Calculated properties

tetragonal Hf8B5C3 (I4/mmm) by MACE-MPA-0 (machine-learned potential) -> unit cell volume 437.8 Å³, number of atoms in the cell 32
trigonal RbKCd2As2 (P-3m1) by r2SCAN -> unit cell volume 186.2 Å³, number of formula units Z 1
tetragonal MgMnIr (P4/nmm) by r2SCAN -> unit cell volume (Z = 2) 92.82 Å³, volume per atom 15.47 Å³
orthorhombic potassium dichloroargentate (KAgCl2) (Cmcm) by r2SCAN+rVV10 -> conventional cell volume 427.4 Å³, number of formula units Z 4, volume per atom 26.71 Å³
Cs2TaBrCl3I2 (Fmm2) by HSE12s -> unit cell volume (36 atoms) 1376 Å³, volume per atom 38.21 Å³
ZrGa2In (P4/mmm) by HSE06 -> cell volume V 75.80 Å³, number of atoms in the cell 4
trigonal CsAlBiH (P3m1) by SG4 -> unit cell volume 117.1 Å³, number of formula units Z 1
tetragonal YGaAl2N4 (P-42m) by PBEsol -> volume of the conventional unit cell 99.02 Å³, number of atoms in the cell 8, volume per atom 12.38 Å³
monoclinic Au3Ag2In2Sb3 (C2/m) by PBE -> cell volume V 491.5 Å³, number of atoms in the cell 20
trigonal ordered GaP0.5Sb0.5 (P3m1) by r2SCAN+SOC -> cell volume 390.5 Å³, number of atoms in the cell 16
rhombohedral Hg2Cd3S2Se3 (R3m) by AM05 -> cell volume (hexagonal axes) 837.9 Å³, number of atoms in the cell 30
cubic gadolinium hexaboride (GdB6) (Pm-3m) by r2SCAN -> unit cell volume (7 atoms) 68.96 Å³, volume per atom 9.851 Å³
trigonal Mn5Pd (P-3m1) by MACE-MPA-0 (machine-learned potential) -> volume of the unit cell 146.5 Å³, number of atoms in the cell 12
tetragonal LaTiSiGe2 (I-4m2) by PET-OMat-S (machine-learned potential) -> unit cell volume 200.5 Å³, number of atoms in the cell 10, volume per atom 20.05 Å³
trigonal ordered Sc0.25Al0.75N (P3m1) by PET-MAD-S 1.6 (machine-learned potential) -> unit cell volume (8 atoms) 91.02 Å³, volume per atom 11.38 Å³
orthorhombic CsNaGeF6 (Pbcm) by r2SCAN -> unit cell volume (36 atoms) 576.7 Å³, volume per atom 16.02 Å³
rhombohedral GaInN2 (R-3m) by PBE -> unit cell volume (hexagonal axes) 136.4 Å³, number of formula units Z 3
trigonal Ge2Y2Te5 (P-3m1) by rVV10 -> cell volume (9 atoms) 289.7 Å³
YCo2Ga2 (I4/mmm) by PET-OMat-S (machine-learned potential) -> unit-cell volume 163.0 Å³, number of atoms in the cell 10
trigonal hafnium(IV) sulfate (Hf(SO4)2) (P-3m1) by optB86b-vdW -> unit-cell volume 144.3 Å³, number of atoms in the cell 11
double perovskite Ba2DySbO6 by PBE -> unit cell volume (Z = 4) 616.0 Å³
tetragonal MgScTi (P4/nmm) by HISS -> volume of the conventional unit cell 127.7 Å³, number of formula units Z 2, volume per atom 21.29 Å³
monoclinic MgSbF5 (C2/c) by r2SCAN -> unit-cell volume 398.4 Å³, number of atoms in the cell 28
trigonal Cs2ThF6 (P-3) by HSE06 -> cell volume (9 atoms) 211.5 Å³